DFT results

Task: estimate the PET-OMat-S (machine-learned potential) result for CaPb4Se5 (I4/m).
Answer: formation energy per atom -0.9 eV/atom

Task: estimate the r²SCAN result for MgAg2Zn10 (No. 69).
Answer: formation energy per atom 0.0 eV/atom

Task: estimate the MS1 result for RbK2H2F (No. 139).
Answer: formation energy per atom -1.1 eV/atom

Task: estimate the HSE06 result for Mn2CoIn (No. 99) (remark: doubtful: it relaxed to a cell whose proportions differ from the given one's by over 8%).
Answer: formation energy per atom 0.0 eV/atom

Task: estimate the rSCAN result for Au2InBS4 (No. 82) (remark: doubtful: it includes the strain energy of another functional's geometry).
Answer: formation energy per atom -0.3 eV/atom

Q: What does r²SCAN give for Na2Sr3PbO6 (No. 12)?
A: The formation energy per atom is -2.2 eV/atom.

Q: What does SCAN give for ordered Al0.75In0.25P0.5As0.5 (No. 25) (remark: doubtful: it includes the strain energy of another functional's geometry)?
A: The formation energy per atom is -0.6 eV/atom.

Task: estimate the PBEsol result for MoGe2 (No. 180).
Answer: formation energy per atom -0.2 eV/atom